r²SCAN predicts that Ni7Fe10O24 [C2/m] has an energy gain of noncollinear order over the lowest collinear state of 0.0 meV per magnetic atom, a frozen-geometry noncollinear (NCL) energy gain of 0.0 meV per magnetic atom, a stabilisation energy of non-coplanar magnetic order with respect to the lowest-energy planar or collinear order of 0.0 meV per magnetic atom, a stabilization energy of the most stable spin configuration found, collinear or not, relative to the trial's own configuration of 0.0 meV per magnetic atom, a net magnetisation per magnetic atom with non-collinear spins allowed of 0.00 μB and a magnetisation μ₀M with spins free to rotate of 0.00 T.